DFT results

HSE06 + SOC predicts that a Ga0.875In0.125As/Al0.1875Ga0.8125As0.1875P0.8125 heterostructure, strained to GaAs (001) has a CBM of Al0.1875Ga0.8125As0.1875P0.8125 relative to Ga0.875In0.125As of 0.226 eV, a VBM of Ga0.875In0.125As relative to Al0.1875Ga0.8125As0.1875P0.8125 of 0.393 eV, a calculated energy gap of Ga0.875In0.125As of 1.09 eV and a calculated energy gap of Al0.1875Ga0.8125As0.1875P0.8125 of 1.71 eV.

HSE06 + SOC predicts that an Al0.1875In0.8125P/Ga0.1875In0.8125P heterostructure, strained to Ga0.1875In0.8125P (110) has a CBM of Ga0.1875In0.8125P relative to Al0.1875In0.8125P of -0.207 eV, a VBM of Al0.1875In0.8125P relative to Ga0.1875In0.8125P of -0.094 eV, a calculated energy gap of Al0.1875In0.8125P of 1.826 eV and a calculated energy gap of Ga0.1875In0.8125P of 1.524 eV.

HSE06 + SOC gives a GaSb0.75P0.25/Al0.3125In0.6875As heterostructure, strained to InP (001) a CBM of Al0.3125In0.6875As relative to GaSb0.75P0.25 of -0.490 eV, a VBM of GaSb0.75P0.25 relative to Al0.3125In0.6875As of 0.636 eV, a calculated energy gap of GaSb0.75P0.25 of 0.858 eV and a calculated energy gap of Al0.3125In0.6875As of 1.003 eV.

HSE06 + SOC predicts that an InAs0.6875P0.25Sb0.0625/GaSb heterostructure, strained to GaSb (001) has a CBM of GaSb relative to InAs0.6875P0.25Sb0.0625 of 0.774 eV, a VBM of InAs0.6875P0.25Sb0.0625 relative to GaSb of -0.549 eV, a calculated energy gap of InAs0.6875P0.25Sb0.0625 of 0.364 eV and a calculated energy gap of GaSb of 0.589 eV.

HSE06 + SOC predicts that In0.1875Ga0.8125P/In0.4375Al0.5625P on GaAs(110) has a CBM of In0.4375Al0.5625P relative to In0.1875Ga0.8125P of -0.113 eV, a VBM of In0.1875Ga0.8125P relative to In0.4375Al0.5625P of 0.398 eV, a calculated energy gap of In0.1875Ga0.8125P of 1.911 eV and a calculated energy gap of In0.4375Al0.5625P of 2.196 eV.

HSE06 + SOC gives an InP/Al0.25In0.75P heterostructure, strained to In0.8125Al0.1875P (001) a CBM of Al0.25In0.75P relative to InP of 0.342 eV, a VBM of InP relative to Al0.25In0.75P of 0.171 eV, a calculated energy gap of InP of 1.405 eV and a calculated energy gap of Al0.25In0.75P of 1.918 eV.

HSE06 + SOC gives a CdSe0.4375S0.5625/Mg0.8125Zn0.1875Se heterostructure, strained to InP (001) a CBM of Mg0.8125Zn0.1875Se relative to CdSe0.4375S0.5625 of 1.111 eV, a VBM of CdSe0.4375S0.5625 relative to Mg0.8125Zn0.1875Se of 0.412 eV, a calculated energy gap of CdSe0.4375S0.5625 of 1.697 eV and a calculated energy gap of Mg0.8125Zn0.1875Se of 3.220 eV.

HSE06 + SOC predicts that a Mg0.8125Zn0.1875Te/Hg0.375Mg0.625S0.125Te0.875 heterostructure, strained to Mg0.8125Zn0.1875Te (001) has a CBM of Hg0.375Mg0.625S0.125Te0.875 relative to Mg0.8125Zn0.1875Te of -1.023 eV, a VBM of Mg0.8125Zn0.1875Te relative to Hg0.375Mg0.625S0.125Te0.875 of -0.321 eV, a calculated energy gap of Mg0.8125Zn0.1875Te of 2.744 eV and a calculated energy gap of Hg0.375Mg0.625S0.125Te0.875 of 1.399 eV.

HSE06 + SOC gives a Ge/Ge0.53125Si0.46875 heterostructure, strained to Si0.03Ge0.97 (001) a CBM of Ge0.53125Si0.46875 relative to Ge of -0.301 eV, a VBM of Ge relative to Ge0.53125Si0.46875 of 0.284 eV, a calculated energy gap of Ge of 0.715 eV and a calculated energy gap of Ge0.53125Si0.46875 of 0.698 eV.

HSE06 + SOC gives an AlSb0.0625P0.9375/GaP0.75As0.25 heterostructure, strained to GaP0.75As0.25 (001) a CBM of GaP0.75As0.25 relative to AlSb0.0625P0.9375 of 0.616 eV, a VBM of AlSb0.0625P0.9375 relative to GaP0.75As0.25 of -0.385 eV, a calculated energy gap of AlSb0.0625P0.9375 of 1.859 eV and a calculated energy gap of GaP0.75As0.25 of 2.089 eV.

a dielectric-dependent hybrid + SOC predicts that a BiLuO3/La0.5Bi0.5In0.5Y0.5O3 heterostructure, strained to La0.5Bi0.5In0.5Y0.5O3 (001) (remark: this method failed a lab check: barrier for electrons) has a CBM of La0.5Bi0.5In0.5Y0.5O3 relative to BiLuO3 of 0.360 eV.

HSE06 + SOC predicts that a Ge/Ga0.375In0.625P heterostructure, strained to Ge (110) (remark: this method failed a lab check: barrier for electrons) has a CBM of Ga0.375In0.625P relative to Ge of 0.127 eV.

HSE06 + SOC gives an InAs/In0.9375Al0.0625As0.8125P0.1875 heterostructure, strained to InAs (001) a CBM of In0.9375Al0.0625As0.8125P0.1875 relative to InAs of 0.165 eV, a VBM of InAs relative to In0.9375Al0.0625As0.8125P0.1875 of 0.051 eV, a calculated energy gap of InAs of 0.300 eV and a calculated energy gap of In0.9375Al0.0625As0.8125P0.1875 of 0.516 eV.

HSE06 + SOC predicts that a Ga0.5In0.5As/Al0.75Ga0.25As0.5Sb0.5 heterostructure, strained to InP (001) has a CBM of Al0.75Ga0.25As0.5Sb0.5 relative to Ga0.5In0.5As of 0.960 eV, a VBM of Ga0.5In0.5As relative to Al0.75Ga0.25As0.5Sb0.5 of -0.0542 eV, a calculated energy gap of Ga0.5In0.5As of 0.652 eV and a calculated energy gap of Al0.75Ga0.25As0.5Sb0.5 of 1.56 eV.

a dielectric-dependent hybrid + SOC predicts that BaTiO3/KTa0.75Sb0.25O3 on BaTiO3(001) (remark: this method failed a lab check: barrier for electrons) has a CBM of KTa0.75Sb0.25O3 relative to BaTiO3 of 0.385 eV.

HSE06 + SOC predicts that an In0.0625Al0.375Ga0.5625As/AlAs heterostructure, strained to GaAs (001) has a CBM of AlAs relative to In0.0625Al0.375Ga0.5625As of -0.169 eV, a VBM of In0.0625Al0.375Ga0.5625As relative to AlAs of 0.401 eV, a calculated energy gap of In0.0625Al0.375Ga0.5625As of 1.74 eV and a calculated energy gap of AlAs of 1.97 eV.

a dielectric-dependent hybrid + SOC gives a Sr0.5Pb0.5Hf0.75Sn0.25O3/PbHf0.75Zr0.25O3 heterostructure, strained to SrHf0.75Ti0.25O3 (001) (remark: this method failed a lab check: barrier for electrons) a CBM of PbHf0.75Zr0.25O3 relative to Sr0.5Pb0.5Hf0.75Sn0.25O3 of -1.287 eV.

HSE06 + SOC gives an AlSb0.25As0.75/GaAs heterostructure, strained to GaAs (001) a CBM of GaAs relative to AlSb0.25As0.75 of -0.013 eV, a VBM of AlSb0.25As0.75 relative to GaAs of -0.088 eV, a calculated energy gap of AlSb0.25As0.75 of 1.406 eV and a calculated energy gap of GaAs of 1.304 eV.

HSE06 + SOC gives an In0.1875Ga0.8125As0.125Sb0.875/GaSb heterostructure, strained to GaSb (110) a CBM of GaSb relative to In0.1875Ga0.8125As0.125Sb0.875 of 0.213 eV, a VBM of In0.1875Ga0.8125As0.125Sb0.875 relative to GaSb of -0.008 eV, a calculated energy gap of In0.1875Ga0.8125As0.125Sb0.875 of 0.388 eV and a calculated energy gap of GaSb of 0.593 eV.

a dielectric-dependent hybrid + SOC predicts that a LaSc0.75Ga0.25O3/BiLuO3 heterostructure, strained to PrScO3 (001) (remark: this method failed a lab check: barrier for electrons) has a CBM of BiLuO3 relative to LaSc0.75Ga0.25O3 of -1.71 eV.

HSE06 + SOC gives a GaSb0.5625As0.4375/In0.5Al0.5As0.0625Sb0.9375 heterostructure, strained to GaSb (001) a CBM of In0.5Al0.5As0.0625Sb0.9375 relative to GaSb0.5625As0.4375 of 0.751 eV, a VBM of GaSb0.5625As0.4375 relative to In0.5Al0.5As0.0625Sb0.9375 of 0.0442 eV, a calculated energy gap of GaSb0.5625As0.4375 of 0.234 eV and a calculated energy gap of In0.5Al0.5As0.0625Sb0.9375 of 1.03 eV.

HSE06 + SOC gives a Ga0.8125In0.1875As/In0.1875Al0.3125Ga0.5As heterostructure, strained to Ga0.8125In0.1875As (110) a CBM of In0.1875Al0.3125Ga0.5As relative to Ga0.8125In0.1875As of 0.338 eV, a VBM of Ga0.8125In0.1875As relative to In0.1875Al0.3125Ga0.5As of 0.175 eV, a calculated energy gap of Ga0.8125In0.1875As of 0.980 eV and a calculated energy gap of In0.1875Al0.3125Ga0.5As of 1.49 eV.

HSE06 + SOC predicts that a GaP0.6875As0.3125/GaP0.875As0.125 heterostructure, strained to AlP (001) has a CBM of GaP0.875As0.125 relative to GaP0.6875As0.3125 of -0.001 eV, a VBM of GaP0.6875As0.3125 relative to GaP0.875As0.125 of 0.150 eV, a calculated energy gap of GaP0.6875As0.3125 of 1.997 eV and a calculated energy gap of GaP0.875As0.125 of 2.147 eV.

a dielectric-dependent hybrid + SOC gives K0.5Ag0.5Nb0.75Sb0.25O3/NaNb0.5Sb0.5O3 on K0.5Ag0.5Nb0.75Sb0.25O3(001) (remark: this method failed a lab check: barrier for electrons) a CBM of NaNb0.5Sb0.5O3 relative to K0.5Ag0.5Nb0.75Sb0.25O3 of 0.869 eV.